First-principles data

| Formula | Space group | Functional | Average distance from Ir to its 10 nearest neighbors [Å] | Average distance from Pt to its 10 nearest neighbors [Å] |
|---|---|---|---|---|
| IrPtCo2Ni4Si8 | Cm | DFT-PBEsol | 2.544 | 2.561 |